rhombohedral AgCrS2 (No. 166) by r2SCAN with spin–orbit coupling → magnetocrystalline anisotropy K -0.34 MJ/m³, magnetocrystalline energy -0.17 meV per magnetic atom
orthorhombic La2CoSi (No. 38) by r2SCAN with spin–orbit coupling → magnetocrystalline anisotropy K 0.39 MJ/m³, magnetocrystalline energy 0.24 meV per magnetic atom
cubic SrMnO3 by r2SCAN with spin–orbit coupling → magnetocrystalline anisotropy K 0.00 MJ/m³, magnetocrystalline energy 0.00 meV per magnetic atom
rhombohedral BaV6Se8 (No. 148) by r2SCAN with spin–orbit coupling → magnetocrystalline anisotropy K 0.41 MJ/m³, magnetocrystalline energy 0.14 meV per magnetic atom
tetragonal Pd14PtZn (No. 123) by r2SCAN with spin–orbit coupling → magnetocrystalline anisotropy K 1.14 MJ/m³, magnetocrystalline energy 0.11 meV per magnetic atom, μ₀H_K 12 T, magnetic hardness parameter 4.85, theoretical maximum energy product 12 kJ/m³, total spin magnetisation (μ₀M_spin) 0.25 T
TiNiSb (F-43m) by r2SCAN with spin–orbit coupling → magnetocrystalline anisotropy K -0.086 MJ/m³, magnetocrystalline energy -0.028 meV per magnetic atom
tetragonal Na2Mn2OSe2 (No. 139) by r2SCAN with spin–orbit coupling → magnetocrystalline anisotropy K 0.19 MJ/m³, magnetocrystalline energy 0.076 meV per magnetic atom
trigonal Co2RhIr2 (No. 164) by r2SCAN with spin–orbit coupling → magnetocrystalline anisotropy K 8.53 MJ/m³, magnetocrystalline energy 1.7 meV per magnetic atom, μ₀H_K 29 T, magnetic hardness parameter 4.47, theoretical maximum energy product 107 kJ/m³, total spin magnetisation (μ₀M_spin) 0.73 T